Cu1 Ni3 [#139] by r²SCAN → light transmittance τv of a 10 nm layer 24 %, width of the hyperbolic region 0.00 eV, absorptive part ε2 of the interband dielectric function averaged from 800 to 2500 nm 48
Pt1 Sr1 Zn2 [#166] by r²SCAN → light transmittance τv of a 10 nm layer 45 %, width of the hyperbolic region 0.00 eV, absorptive part ε2 of the interband dielectric function averaged from 800 to 2500 nm 25
Br4 Ge1 I3 [#38] by r2SCAN+rVV10 → light transmittance τv of a 10 nm layer 86 %, width of the hyperbolic region 1.66 eV, absorptive part ε2 of the interband dielectric function averaged from 800 to 2500 nm 0.03
Ir4 Sc3 Y1 [#123] by r²SCAN → light transmittance τv of a 10 nm layer 43 %, width of the hyperbolic region 0.00 eV, absorptive part ε2 of the interband dielectric function averaged from 800 to 2500 nm 52
Ca3 Hg2 [#127] by r²SCAN → light transmittance τv of a 10 nm layer 46 %, width of the hyperbolic region 0.00 eV, absorptive part ε2 of the interband dielectric function averaged from 800 to 2500 nm 32